Simulation summary

Calculations on cubic BaF2 (Fm-3m) with HSE06@PBE yield a calculated band gap of 8.96 eV. As measured, BaF2 (Fm-3m) has a band gap of 10.59 eV.
Calculations on Hg3Ga2S2Br4 (P-1, triclinic) with HSE06 yield a calculated band gap of 2.98 eV.
Calculations on InSe (indium selenide) (R3m, rhombohedral) with HSE06+D3 yield a calculated band gap of 1.13 eV. Experimentally, InSe (R3m) has a band gap of 1.26 eV (γ, single crystal, 300 K, direct).
With GW (G0W0 from PBE), we obtain for wurtzite BeO (P63mc) (at 3 GPa) a calculated band gap of 10.54 eV. When BeO (wurtzite, P63mc) at ambient pressure is measured, the band gap is 10.59 eV.
Calculations on LuHSe (P-6m2, hexagonal) with HSE06 yield a calculated band gap of 2.16 eV.
With r2SCAN, we obtain for Al4P3Sb (R3m, rhombohedral) (in the Al4P3As lattice) (remark: doubtful: the gap is so narrow that the bands may be crossed or inverted) a calculated band gap of 0.07 eV.
Calculations on YHTe (P-6m2, hexagonal) with GW (G0W0 from r2SCAN) yield a calculated band gap of 2.58 eV.
With r2SCAN, we obtain for CaMg2Pt intermetallic (Cmcm, orthorhombic) a calculated band gap of 0.00 eV.
With PBEsol0, we obtain for SnGe2O6 (C2) a calculated band gap of 5.06 eV.
Calculations on Sc3InN4 (scandium indium nitride) (R-3m, rhombohedral) (-1.5% uniaxial deformation along [0001]) with LDA yield a calculated band gap of 0.62 eV.
With HSE03, we obtain for ScInAlN3 (scandium indium aluminum nitride) (P3m1, trigonal) a calculated band gap of 2.70 eV.
With HSE06, we obtain for HgInF5 (mercury indium fluoride) (Pmmm, orthorhombic) a calculated band gap of 3.00 eV.
With HSE06, we obtain for RuPo2 (P-31m, trigonal) a calculated band gap of 0.12 eV.
With r2SCAN+rVV10, we obtain for ThAuBi (P-6m2) a calculated band gap of 0.00 eV.
Calculations on NdPaN2Se (Pnnm, orthorhombic) with HSE06 (remark: 4f levels left out) yield a calculated band gap of 2.18 eV.
With HSE06+D3, we obtain for K2CaGe2Te2O12 (P-3) a calculated band gap of 5.22 eV.